Calculated properties

DFT (r2SCAN) predicts that BaCaRh₂N₂ [No. 115] has a volume-normalized absorption cross section of a small nanosphere in water (400–700 nm) of 28 μm²/μm³ and a volume-normalized absorption cross section of a small nanosphere in water (700–1350 nm) of 6.6 μm²/μm³.

DFT (r2SCAN) predicts that YPd₄As₂ [No. 65] has a volume-normalized absorption cross section of a small nanosphere in water (400–700 nm) of 19 μm²/μm³ and a volume-normalized absorption cross section of a small nanosphere in water (700–1350 nm) of 6.2 μm²/μm³.

r²SCAN+rVV10 predicts that Y₅GeSe₅ [No. 12] has a volume-normalized absorption cross section of a small nanosphere in water (400–700 nm) of 9.8 μm²/μm³ and a volume-normalized absorption cross section of a small nanosphere in water (700–1350 nm) of 7.9 μm²/μm³.

DFT (r2SCAN) gives Ir5Al [Cmmm] a volume-normalized absorption cross section of a small nanosphere in water (400–700 nm) of 8.8 μm²/μm³ and a volume-normalized absorption cross section of a small nanosphere in water (700–1350 nm) of 2.7 μm²/μm³.

DFT (r2SCAN) gives SrAg₁₂ [No. 139] a volume-normalized absorption cross section of a small nanosphere in water (400–700 nm) of 47 μm²/μm³ and a volume-normalized absorption cross section of a small nanosphere in water (700–1350 nm) of 1.6 μm²/μm³.

DFT (r2SCAN) gives Ni₉AlAs₂ [No. 123] a volume-normalized absorption cross section of a small nanosphere in water (400–700 nm) of 18 μm²/μm³ and a volume-normalized absorption cross section of a small nanosphere in water (700–1350 nm) of 2.3 μm²/μm³.

DFT (r2SCAN) predicts that Ca₄Pt [No. 141] has a volume-normalized absorption cross section of a small nanosphere in water (400–700 nm) of 62 μm²/μm³ and a volume-normalized absorption cross section of a small nanosphere in water (700–1350 nm) of 5.6 μm²/μm³.

DFT (r2SCAN) predicts that Hf₂CuAl₃ [No. 166] has a volume-normalized absorption cross section of a small nanosphere in water (400–700 nm) of 13 μm²/μm³ and a volume-normalized absorption cross section of a small nanosphere in water (700–1350 nm) of 5.9 μm²/μm³.

DFT (r2SCAN) gives Sr₂Rh₄GaSb₃ [No. 115] a volume-normalized absorption cross section of a small nanosphere in water (400–700 nm) of 28 μm²/μm³ and a volume-normalized absorption cross section of a small nanosphere in water (700–1350 nm) of 6.3 μm²/μm³.

DFT (r2SCAN) gives CoPt₂Zn [No. 47] a volume-normalized absorption cross section of a small nanosphere in water (400–700 nm) of 13 μm²/μm³ and a volume-normalized absorption cross section of a small nanosphere in water (700–1350 nm) of 5.6 μm²/μm³.

DFT (r2SCAN) gives Mg₅RhIn₂ [No. 139] a volume-normalized absorption cross section of a small nanosphere in water (400–700 nm) of 13 μm²/μm³ and a volume-normalized absorption cross section of a small nanosphere in water (700–1350 nm) of 2.6 μm²/μm³.

DFT (r2SCAN) gives Y4TeSe2S [P2/m] a volume-normalized absorption cross section of a small nanosphere in water (400–700 nm) of 38 μm²/μm³ and a volume-normalized absorption cross section of a small nanosphere in water (700–1350 nm) of 6.9 μm²/μm³.